{"compound": "SrMgSn", "space_group": "Pnma", "system": "(010) surface, 7.3 Å film", "method": "DFT-PBEsol", "E_vac − EF [eV]": 3.64}
{"compound": "La4N2Se2S", "space_group": "C2/m", "system": "n-type carriers", "method": "r2SCAN with spin–orbit coupling", "remark": "The undoped crystal's own electrons and holes change the coefficient by 10 μV/K or more up to 10¹⁸ per cm³ at 900 K, and the second set's often at heavier doping and lower temperature too. Those values hang on the gap, and on giving electrons and holes the same relaxation time. r2SCAN usually makes a gap too narrow. HSE06 gives these bands a gap of 1.62 eV", "thermopower at 900 K for a doping level of 1e+18 cm⁻³ [μV K⁻¹]": -652, "thermopower at 900 K for a doping level of 1e+19 cm⁻³ [μV K⁻¹]": -477, "thermopower at 900 K for a doping level of 1e+20 cm⁻³ [μV K⁻¹]": -280, "thermopower at 900 K for a doping level of 1e+21 cm⁻³ [μV K⁻¹]": -92}
{"compound": "MgNi2W3O12", "space_group": "P2/c", "method": "r2SCAN+U", "magnetization M [μ_B/atom]": 0.00}
{"compound": "InS", "space_group": "R3m", "system": "S vacancy, site 3a at 0 0 0.5", "method": "hybrid DFT (HSE06)", "charge-state transition level (-/0) referenced to the VBM [eV]": 1.60, "charge-state transition level (-/0) under the CBM [eV]": 0.06}
{"compound": "HoFe5P3", "space_group": "Pnma", "method": "DFT (r2SCAN)", "total magnetization excluding 4f moments [μB per formula unit]": 0.00}
{"compound": "Zn2GeTe4", "space_group": "I-42m", "method": "r2SCAN+rVV10", "Zn-projected mean phonon frequency [cm⁻¹]": 139, "Ge-projected mean phonon frequency [cm⁻¹]": 180, "Te-projected mean phonon frequency [cm⁻¹]": 107}
{"compound": "YB12", "space_group": "Fm-3m", "system": "(110) surface, ending in YB2 over 5 B", "method": "DFT (r2SCAN)", "E_vac − EF [eV]": 3.42, "experiment": "YB12 (Fm-3m): work function 4.6 eV"}
{"compound": "Rb2ThAu2S4", "space_group": "C2/m", "method": "DFT (r2SCAN)", "remark": "doubtful", "average ε∞": 5.617, "n∞ (orientational average)": 2.370}
{"compound": "MgCo2Ge", "space_group": "P4/mmm", "method": "DFT-PBEsol", "density of electronic states g(E) within roughly 0.2 eV on either side of the Fermi level [states/eV per atom]": 0.505, "average vF [10⁵ m/s]": 2.232, "spin polarization near EF [%]": -0.33, "Hill-averaged shear modulus GH [GPa]": 80.80, "E_Hill [GPa]": 207.8, "elastic constant C11 [GPa]": 287.3}
{"compound": "perovskite CaZrS3", "system": "Zr-site vacancy, in the growth environment that most promotes this defect", "method": "r2SCAN with HSE06 band edges", "defect formation energy with EF halfway between the VBM and CBM [eV]": 2.80}
{"compound": "SrCa2Se3", "space_group": "P-3m1", "system": "Se-site vacancy, 1b position, fractional coordinates 0, 0, 0.5, optimal growth conditions for forming the defect", "method": "r2SCAN+rVV10 with HSE06 band edges", "remark": "further charges may be stable", "E_f(q = +2, EF = E_VBM) [eV]": -3.26, "E_f(q = +1, EF = E_VBM) [eV]": -1.89, "E_f(q = 0, EF = E_VBM) [eV]": 0.51}
{"compound": "Rb2H2Se", "space_group": "C2/c", "method": "DFT (LDA)", "calculated minimum direct energy gap [eV]": 3.238}